Computed values

Compound & Space group & Theory & Result \\
\hline
KTlPbS$_2$ & C2/m & r²SCAN+rVV10 & m$_e$* (21° from [001]) 1.4 m_0; electron effective mass at 2° from [101] 2.9 m_0; electron effective mass along [010] 3.3 m_0 \\
MgSeO$_4$ & I$\bar{4}$ & DFT-LDA & electron effective mass 0.65 m_0 \\
ScFeAl & Imma & r2SCAN meta-GGA & ⟨V$_{Bader}$⟩(Sc) 11.8 Å3; ⟨V$_{Bader}$⟩(Fe) 20.7 Å3; ⟨V$_{Bader}$⟩(Al) 16.1 Å3 \\
GaCrO$_3$ & C2/c & r²SCAN+U & B/G 2.37; longitudinal wave speed c$_L$ 7.50 km s⁻¹; shear sound velocity 3.89 km s⁻¹; mean sound velocity v$_m$ 4.36 km s⁻¹; Θ$_D$ 592 K; minimum lattice thermal conductivity 1.8 W/mK \\